## NiCu2F9 (C2)
r2SCAN+U results
convex hull distance ΔE_hull: 58 meV/atom
ρ_calc: 3.79 g/cm³

## AgYCaTe3 (Cmcm)
r2SCAN+rVV10 results
convex hull distance ΔE_hull: 27 meV/atom
E_coh: 4.21 eV per atom
ρ_calc: 5.86 g/cm³
ΔHf (incl. SOC): -1.329 eV per atom

## β-GaS, hole carriers
HSE06+SOC results
peak thermoelectric power factor per relaxation time at 300 K: 7.7 ×10¹⁰ W/(m K² s)
peak thermoelectric power factor per relaxation time at 600 K: 17 ×10¹⁰ W/(m K² s)

## CBr2Se4 (Pna21)
HSE06+D3(BJ) results
theoretical band gap: 2.25 eV

## Ir3RhLa2P4 (P-4m2)
DFT-r2SCAN results
closest Ir–P contact distance: 2.36 angstrom
closest Rh–P contact distance: 2.48 angstrom
closest La–P contact distance: 3.14 angstrom

## PbTi3O (Pm-3m)
DFT-HSE06 results
theoretical band gap: 0.00 eV

## Ta0.7Hf0.3O2.35 on a monolayer MoS2 substrate
r2SCAN with hybrid band edges results
remark: a learned potential made the glass; this method failed its lab check
conduction-edge offset (Ta0.7Hf0.3O2.35 relative to MoS2): 1.596 eV
valence-edge offset (barrier for holes): 2.063 eV

## Ga2SrS4 (Fddd)
DFT-r2SCAN results
enthalpy of formation: -1.38 eV per atom

## Bi5MgLa3 (P63/mcm)
r2SCAN+rVV10 results
DOS(EF) (with SOC): 0.50 per eV per atom

## 2H-Ag, +2% (11-20) biaxial strain
DFT-HSE06 results
frequency of the lowest Γ-point optical mode (negative values denote imaginary frequencies): 58.76 cm^-1

## TmLaO3 (Pnma), Ce-on-La substitution (CeLa), defect formation energy minimized over growth conditions
r2SCAN with HSE06 band edges results
ΔHf (EF = E_VBM + Eg/2): 0.17 eV

## AlTa3B4 (Pmmm)
DFT-r2SCAN results
C44: 121 GPa
C55: 72.5 GPa
C66: 204 GPa

## (Ta2O5)0.585(BaO)0.305(Bi2O3)0.11 glass
r2SCAN+rVV10 results
remark: a learned potential made the glass
volumetric mass density: 7.489 g/cm³
tensile modulus: 66.989 GPa
mean coordination of the cations: 6.277
average bond distance: 2.231 angstrom
energy of formation from the elements: -2.956 eV per atom

## TmCsS2 (R-3m), hole carriers
r2SCAN+SOC results
peak thermoelectric power factor per relaxation time at 300 K: 7.5 ×10¹⁰ W/(m K² s)
peak thermoelectric power factor per relaxation time at 600 K: 27 ×10¹⁰ W/(m K² s)
peak thermoelectric power factor per relaxation time at 900 K: 49 ×10¹⁰ W/(m K² s)

## cubic CdTe (F-43m), temperature: 300
r2SCAN+rVV10 results
r2SCAN-BTE phonon thermal conductivity at 300 K, maximised over all directions: 5.51 W/(m·K)
κL (avg., isotopically pure, 300 K, r2SCAN-BTE): 5.65 W/(m·K)
four-phonon contribution to the total scattering rate of heat-carrying phonons at 300 K (BTE, r2SCAN): 35.7 %
Λ50 at 300 K (phonon BTE, r2SCAN): 155.0 nm
κph,a (300 K, r2SCAN BTE): 5.51 W/(m·K)
r2SCAN lattice thermal conductivity κL in the b direction at 300 K from the phonon Boltzmann equation: 5.51 W/(m·K)
experimental value: thermal conductivity = 5.85 W/(m K) (sphalerite, 300 K)

## CaGeF6 (R-3)
DFT-r2SCAN results
one-dimensional rms displacement of Ca atoms at 0 K: 0.051 angstrom
one-dimensional rms displacement of Ge atoms at 0 K: 0.040 angstrom
one-dimensional rms displacement of F atoms at 0 K: 0.069 angstrom

## CuNiScY (F-43m)
DFT-r2SCAN results
Bader partial charge averaged over Y sites: 1.51 e
Bader partial charge averaged over Sc sites: 1.46 e
Bader partial charge averaged over Ni sites: -1.62 e
Bader partial charge averaged over Cu sites: -1.36 e

## Cu4BaS3 (Pnma)
DFT-r2SCAN results
ρ_calc: 5.54 g/cm³
energy above the convex hull of competing phases: 10 meV/atom
E_coh: 4.10 eV per atom

## β-PdH
BEEF-vdW results
enthalpy of formation: 0.05 eV per atom

## Nb2Tl4S11 (P-1)
OFR2 results
enthalpy of formation: -0.62 eV per atom

## monolayer WSe2 contacted by Pb (100)
r2SCAN+rVV10 results
work of separation without relaxation: 0.346 J/m2
vertical distance between the monolayer and the surface: 3.429 angstrom
WF of the contact: 3.982 eV
vacuum level with the sheet relative to that without it: 0.168 eV

## CoSn2Si2 (P1)
DFT-r2SCAN results
cell volume per atom: 21.9 Å³/atom

## Na2LiCrCl6 (R3)
r2SCAN+U results
magnetic moment per atom: 0.30 μB per atom

## C10H10Cl2ZnN6O2 (P-1)
M11 results
theoretical band gap: 8.75 eV

## ZnBi4O9 (P2/c)
r2SCAN shifted to the HSE06 gap results
long-wavelength limit of the optical refractive index n∞: 2.38
optical permittivity ε_opt: 5.68
n at 589 nm: 2.63
optical birefringence (λ → ∞): 0.095
birefringence value (Δn) at λ = 589 nm: 0.169
direct absorption edge (α = 1 μm⁻¹): 2.39 eV

## MoUCsO6 (Imma)
r2SCAN+U shifted to the HSE06 gap results
refractive index n along [100] at λ = 589 nm: 2.73
n (E ∥ b, λ = 589 nm): 2.38
RI at 589 nm (along c): 2.84

## In4Au3PdLa2 (P-4m2)
DFT-r2SCAN results
density of states at the Fermi level: 0.57 per eV per atom

## WCoGdNaO6 (P21)
DFT-HSE06 results
max abs(m) in Gd atomic spheres: 6.87 μ_B
max abs(m) in Co atomic spheres: 2.62 μ_B

## Au3Mg4 (R-3m)
DFT-r2SCAN results
bulk modulus: 74 GPa

## Ti-terminated 211 MAX-type Ti2AlC (0001) with a Ca (001) overlayer
r2SCAN+rVV10 results
ideal work of separation: 1.98 J/m2
min(W_sep, 2γ_metal): 1.10 J/m2
equilibrium wetting angle θeq: 0 °
interface distance d_int: 2.90 angstrom

## Fe2As2O7·2H2O (P21/c)
r2SCAN+U results
DOS effective mass md* of the conduction band: 0.46 m_e
effective DOS Nc (T = 300 K): 7.9e+18 per cm³
energy offset of the next same-spin conduction band: 0.57 eV
hole density-of-states effective mass: 22 m_e
NV (300 K): 2.6e+21 per cm³
energy separation to the next valence band of the same spin: 0.00 eV

## hexagonal-diamond Ge (P63/mmc), Sb on Ge's site, in the growth that favours it most
r2SCAN with HSE06 band edges results
remark: further charges may be stable
formation energy in the +1 charge state with the Fermi level at the valence band maximum: 0.60 eV
formation energy in the 0 charge state with the Fermi level at the valence band maximum: 0.98 eV
formation energy in the -1 charge state with the Fermi level at the valence band maximum: 2.10 eV